Simulation summary

Within r2SCAN, lutetium pyrosilicate (P21/c) (600 K) is found to have a frequency below which phonons contribute 50% of κL in 100 nm grains of 65 cm-1 and a frequency below which phonons contribute 90% of κL in 100 nm grains of 371 cm-1.

Within r2SCAN+rVV10, 69.5In2O3–30.5MgO glass (mol%) (remark: a learned potential made the glass) is found to have an average Born dynamical charge of indium of 3.21 e, an average Born dynamical charge of magnesium of 2.09 e and an average Born dynamical charge of oxygen of -2.13 e.

Within r2SCAN+rVV10, 78TiO2–22Y2O3 glass (mol%) (remark: a learned potential made the glass) is found to have a high-frequency dielectric constant of 4.87 and an εs of 23.8.

Within r2SCAN, InAu4Pd5 (P4/mmm) is found to have an Im ε_inter at ħω = 0.5 eV of 52, an Im ε_inter at ħω = 0.75 eV of 38, an Im ε_inter at ħω = 1 eV of 39, an Im ε_inter at ħω = 1.25 eV of 36, an Im ε_inter at ħω = 1.5 eV of 27 and an Im ε_inter at ħω = 2 eV of 15.

Ga6Ni6Zr (Immm) was studied in r2SCAN, where its ΔHf equals -0.46 eV atom⁻¹.

Within dielectric-dependent PBE0, the amorphous Al0.7Ga0.3O1.09N0.27/Ge interface (remark: a learned potential made the glass; this method failed its lab check) is found to have a calculated Eg of the dielectric of 4.930 eV.

Within r2SCAN, Hf3SbAs2 (P63/mmc) is found to have an atomic volume of 21.0 Å³ per atom.

Tl2PdHgCl6 (C2/m) (+1.5% shear strain between [001] and [010]) was studied in r2SCAN, where its static k value equals 11.2.